First-principles data

At the r2SCAN meta-GGA level, GaAsSe [No. 166] shows a unit cell volume (hexagonal axes) of 473.2 Å³ and a number of formula units Z of 6.
At the r2SCAN+D3(BJ) level, zinc zirconium oxide (Zn2ZrO4) [No. 74] shows a unit cell volume of 328.2 Å³ and a number of atoms in the cell of 28.
At the PET-OMat-S (machine-learned potential) level, intermetallic Pt4CuZn3 [No. 139] shows a unit cell volume (Z = 2) of 230.3 Å³ and a volume per atom of 14.39 Å³.
At the SevenNet-0 (machine-learned potential) level, Hf4CN2 [No. 139] shows a unit cell volume (Z = 2) of 191.7 Å³ and a volume per atom of 13.69 Å³.
According to PET-OMat-S (machine-learned potential), hafnium gallium carbide (Hf3GaC) [No. 221] has a unit cell volume (5 atoms) of 88.05 Å³.
According to r2SCAN meta-GGA, strontium calcium tantalum oxide (Sr2CaTaO6) [No. 14] has a unit cell volume of 287.0 Å³, a number of atoms in the cell of 20 and a volume per atom of 14.35 Å³.
According to HSE06 hybrid DFT, intermetallic Ru2IrZn6Pd3 [No. 65] has a unit cell volume of 331.0 Å³ and a number of formula units Z of 2.
According to DFT (PBEsol), Cu2Pd3O8 [Imm2] has a unit cell volume (Z = 2) of 293.4 Å³.
According to MACE-MPA-0+D3(BJ) (machine-learned potential), scandium gallium aluminum nitride (ScGaAlN3) [No. 156] has a unit cell volume (Z = 1) of 58.19 Å³.
According to r2SCAN meta-GGA, CsK2Cu3C6 [C2/m] has a unit cell volume (Z = 2) of 589.8 Å³ and a volume per atom of 24.57 Å³.
According to r2SCAN meta-GGA, TiVGe2Si2 [No. 22] has a unit cell volume of 339.9 Å³, a number of formula units Z of 4 and a volume per atom of 14.16 Å³.
According to DFT (PBE), intermetallic AlCu [No. 187] has a unit cell volume of 27.48 Å³ and a number of formula units Z of 1.
At the rev-vdW-DF2 level, Al3B5N8 [No. 44] shows a unit cell volume of 325.3 Å³ and a number of formula units Z of 2.
At the DFT (PBEsol) level, manganese rhenium oxide (Mn2Re2O7) [No. 227] shows a unit cell volume (Z = 8) of 1008 Å³.
According to DFT (PBEsol), NaBiS2 (sodium bismuth sulfide) [No. 70] has a unit cell volume of 733.7 Å³ and a number of formula units Z of 8.
According to r2SCAN+rVV10, terbium zinc telluride (Tb5ZnTe4) [No. 87] has a unit cell volume of 570.2 Å³, a number of atoms in the cell of 20 and a volume per atom of 28.51 Å³.
At the SevenNet-l3i5 (machine-learned potential) level, scandium gallium nitride (Sc2GaN3) [No. 139] shows a unit cell volume (Z = 2) of 132.8 Å³.
According to rigid-ion Morse (force field), magnesium zinc oxide (MgZnO2) [No. 8] has a unit cell volume of 189.5 Å³, a number of formula units Z of 4 and a volume per atom of 11.84 Å³.
At the r2SCAN+rVV10 level, lithium bismuth molybdenum oxide (LiBiMoO6) [No. 74] shows a unit cell volume of 564.4 Å³ and a number of atoms in the cell of 36.
At the PET-OMat-S (machine-learned potential) level, intermetallic TiMo [No. 227] shows a unit cell volume of 256.1 Å³ and a number of atoms in the cell of 16.
According to r2SCAN meta-GGA, Yb2TeO6 [No. 150] has a unit cell volume of 357.2 Å³, a number of atoms in the cell of 27 and a volume per atom of 13.23 Å³.
At the PET-OMat-S (machine-learned potential) level, intermetallic Ir3Ni [No. 69] shows a unit cell volume of 218.9 Å³, a number of atoms in the cell of 16 and a volume per atom of 13.68 Å³.
At the MACE-MPA-0 (machine-learned potential) level, barium strontium sulfide (BaSr3S4) [No. 194] shows a unit cell volume of 470.1 Å³ and a number of formula units Z of 2.
According to SevenNet-0 (machine-learned potential), Mg3GeO [Pm-3m] has a unit cell volume of 75.33 Å³ and a number of formula units Z of 1.